First-principles data

At the r2SCAN level, cubic AlNi2Mg3 in Fd-3m shows a states at the Fermi level per eV per atom of its element (Ni 3d) of 0.55 and a states at the Fermi level per eV per atom of its element (Al 3p) of 0.42.
At the r²SCAN+rVV10 level, NaLa4Se5 in I4/m shows a states at the Fermi level per eV per atom of its element (La 5d) of 0.75, a states at the Fermi level per eV per atom of its element (La 4f) of 0.15 and a states at the Fermi level per eV per atom of its element (Se 4p) of 0.051.
According to r2SCAN, cubic In4LaSr in F-43m has a states at the Fermi level per eV per atom of its element (Sr 4d) of 0.54, a states at the Fermi level per eV per atom of its element (La 5d) of 1.10, a states at the Fermi level per eV per atom of its element (La 4f) of 0.10, a states at the Fermi level per eV per atom of its element (In 5s) of 0.049 and a states at the Fermi level per eV per atom of its element (In 5p) of 0.36.
According to r2SCAN, tetragonal Mn5NbSc2B2 in P4/mbm has a states at the Fermi level per eV per atom of its element (Sc 3d) of 0.49, a states at the Fermi level per eV per atom of its element (Nb 4d) of 0.36, a states at the Fermi level per eV per atom of its element (Mn 3d) of 0.56 and a states at the Fermi level per eV per atom of its element (B 2p) of 0.13.
According to r²SCAN+rVV10, orthorhombic FrHPo in Amm2 has a states at the Fermi level per eV per atom of its element (H 1s) of 0.001 and a states at the Fermi level per eV per atom of its element (Po 6p) of 1.34.
At the r2SCAN level, tetragonal AgCu8 in I4/mmm shows a states at the Fermi level per eV per atom of its element (Cu 3d) of 0.10 and a states at the Fermi level per eV per atom of its element (Ag 4d) of 0.050.
At the r²SCAN+rVV10 level, monoclinic AuGe2Se2 in C2/m shows a states at the Fermi level per eV per atom of its element (Au 5d) of 0.11, a states at the Fermi level per eV per atom of its element (Ge 4s) of 0.090, a states at the Fermi level per eV per atom of its element (Ge 4p) of 0.14 and a states at the Fermi level per eV per atom of its element (Se 4p) of 0.24.
According to r2SCAN, rhombohedral CrV4 in R-3m has a states at the Fermi level per eV per atom of its element (V 3d) of 1.03 and a states at the Fermi level per eV per atom of its element (Cr 3d) of 0.80.
At the r²SCAN+rVV10 level, tetragonal GaInAu2Te4 in I-4 shows a states at the Fermi level per eV per atom of its element (Te 5p) of 0.004.
At the r2SCAN level, orthorhombic ZrSc2 in Cmcm shows a states at the Fermi level per eV per atom of its element (Sc 3d) of 0.99 and a states at the Fermi level per eV per atom of its element (Zr 4d) of 1.22.
According to r2SCAN, orthorhombic NiCa2Ge3 in Fmmm has a states at the Fermi level per eV per atom of its element (Ca 3d) of 0.27, a states at the Fermi level per eV per atom of its element (Ni 3d) of 0.58, a states at the Fermi level per eV per atom of its element (Ge 4s) of 0.009 and a states at the Fermi level per eV per atom of its element (Ge 4p) of 0.35.
At the r2SCAN level, rhombohedral ZnIr3Ca2 in R-3m shows a states at the Fermi level per eV per atom of its element (Ca 3d) of 0.18, a states at the Fermi level per eV per atom of its element (Ir 5d) of 0.98 and a states at the Fermi level per eV per atom of its element (Zn 3d) of 0.024.
According to r2SCAN, rhombohedral ZnPd3Ca2 in R-3m has a states at the Fermi level per eV per atom of its element (Ca 3d) of 0.22, a states at the Fermi level per eV per atom of its element (Pd 4d) of 0.11 and a states at the Fermi level per eV per atom of its element (Zn 3d) of 0.008.
At the r2SCAN level, rhombohedral In4La2CaSr in R-3m shows a states at the Fermi level per eV per atom of its element (Sr 4d) of 0.50, a states at the Fermi level per eV per atom of its element (Ca 3d) of 0.37, a states at the Fermi level per eV per atom of its element (La 5d) of 0.72, a states at the Fermi level per eV per atom of its element (La 4f) of 0.14, a states at the Fermi level per eV per atom of its element (In 5s) of 0.044 and a states at the Fermi level per eV per atom of its element (In 5p) of 0.47.
At the r2SCAN level, AlB2-type MnB2 in P6/mmm shows a states at the Fermi level per eV per atom of its element (Mn 3d) of 0.15 and a states at the Fermi level per eV per atom of its element (B 2p) of 0.031.
According to r2SCAN, rhombohedral IrRh2Ni2 in R-3m has a states at the Fermi level per eV per atom of its element (Ni 3d) of 1.30, a states at the Fermi level per eV per atom of its element (Rh 4d) of 1.04 and a states at the Fermi level per eV per atom of its element (Ir 5d) of 1.01.
According to r2SCAN, tetragonal Ga5Cu3Sr2 in P-4m2 has a states at the Fermi level per eV per atom of its element (Sr 4d) of 0.36, a states at the Fermi level per eV per atom of its element (Cu 3d) of 0.087, a states at the Fermi level per eV per atom of its element (Ga 4s) of 0.066 and a states at the Fermi level per eV per atom of its element (Ga 4p) of 0.34.
At the r2SCAN level, trigonal Zn2V8C3N3 in P-3m1 shows a states at the Fermi level per eV per atom of its element (V 3d) of 0.69, a states at the Fermi level per eV per atom of its element (Zn 3d) of 0.010, a states at the Fermi level per eV per atom of its element (C 2p) of 0.031 and a states at the Fermi level per eV per atom of its element (N 2p) of 0.075.
According to r2SCAN, hexagonal Pt5Ca in P6/mmm has a states at the Fermi level per eV per atom of its element (Ca 3d) of 0.077 and a states at the Fermi level per eV per atom of its element (Pt 5d) of 0.53.
According to r2SCAN, BaCuZn3 in Cmcm has a states at the Fermi level per eV per atom of its element (Ba 5d) of 1.22, a states at the Fermi level per eV per atom of its element (Cu 3d) of 0.11 and a states at the Fermi level per eV per atom of its element (Zn 3d) of 0.009.
According to r²SCAN+rVV10, orthorhombic Ag2La5N2 in Ima2 has a states at the Fermi level per eV per atom of its element (La 5d) of 0.93, a states at the Fermi level per eV per atom of its element (La 4f) of 0.069, a states at the Fermi level per eV per atom of its element (Ag 4d) of 0.064 and a states at the Fermi level per eV per atom of its element (N 2p) of 0.071.
At the r2SCAN level, hexagonal InFe3Ge2 in P6/mmm shows a states at the Fermi level per eV per atom of its element (Fe 3d) of 0.48, a states at the Fermi level per eV per atom of its element (In 5s) of 0.003, a states at the Fermi level per eV per atom of its element (In 5p) of 0.18, a states at the Fermi level per eV per atom of its element (Ge 4s) of 0.043 and a states at the Fermi level per eV per atom of its element (Ge 4p) of 0.14.
According to r2SCAN, hexagonal AlMgLa in P-62m has a states at the Fermi level per eV per atom of its element (La 5d) of 0.39, a states at the Fermi level per eV per atom of its element (La 4f) of 0.037 and a states at the Fermi level per eV per atom of its element (Al 3p) of 0.21.
According to r2SCAN, orthorhombic Cd3Er in Cmcm has a states at the Fermi level per eV per atom of its element (Er 5d) of 0.95 and a states at the Fermi level per eV per atom of its element (Cd 4d) of 0.009.
According to r2SCAN, orthorhombic TaSc4N5 in Immm has a states at the Fermi level per eV per atom of its element (Sc 3d) of 0.17, a states at the Fermi level per eV per atom of its element (Ta 5d) of 0.67 and a states at the Fermi level per eV per atom of its element (N 2p) of 0.070.
At the r2SCAN level, monoclinic RhSrBaO3 in C2/m shows a states at the Fermi level per eV per atom of its element (Ba 5d) of 0.020, a states at the Fermi level per eV per atom of its element (Sr 4d) of 0.017, a states at the Fermi level per eV per atom of its element (Rh 4d) of 0.64 and a states at the Fermi level per eV per atom of its element (O 2p) of 0.085.
At the r2SCAN level, orthorhombic ZnRhY in Cmcm shows a states at the Fermi level per eV per atom of its element (Y 4d) of 0.73, a states at the Fermi level per eV per atom of its element (Rh 4d) of 0.29 and a states at the Fermi level per eV per atom of its element (Zn 3d) of 0.012.
At the r2SCAN level, Ta4InC2S in P-6m2 shows a states at the Fermi level per eV per atom of its element (Ta 5d) of 0.50, a states at the Fermi level per eV per atom of its element (In 5s) of 0.056, a states at the Fermi level per eV per atom of its element (In 5p) of 0.13, a states at the Fermi level per eV per atom of its element (C 2p) of 0.079 and a states at the Fermi level per eV per atom of its element (S 3p) of 0.086.
According to r2SCAN, orthorhombic InPt5Pd2 in Pbam has a states at the Fermi level per eV per atom of its element (Pd 4d) of 1.24, a states at the Fermi level per eV per atom of its element (Pt 5d) of 1.21, a states at the Fermi level per eV per atom of its element (In 5s) of 0.062 and a states at the Fermi level per eV per atom of its element (In 5p) of 0.12.
According to r2SCAN, cubic ZnCuZrHf in F-43m has a states at the Fermi level per eV per atom of its element (Hf 5d) of 1.23, a states at the Fermi level per eV per atom of its element (Zr 4d) of 1.08, a states at the Fermi level per eV per atom of its element (Cu 3d) of 0.19 and a states at the Fermi level per eV per atom of its element (Zn 3d) of 0.018.
At the r2SCAN level, LaCuH4 in P21/m shows a states at the Fermi level per eV per atom of its element (La 5d) of 0.10, a states at the Fermi level per eV per atom of its element (La 4f) of 0.064, a states at the Fermi level per eV per atom of its element (Cu 3d) of 0.030 and a states at the Fermi level per eV per atom of its element (H 1s) of 0.010.
At the r2SCAN level, tetragonal Ir2TiHfLa in I-4m2 shows a states at the Fermi level per eV per atom of its element (La 5d) of 1.20, a states at the Fermi level per eV per atom of its element (La 4f) of 0.090, a states at the Fermi level per eV per atom of its element (Hf 5d) of 0.90, a states at the Fermi level per eV per atom of its element (Ti 3d) of 1.29 and a states at the Fermi level per eV per atom of its element (Ir 5d) of 0.24.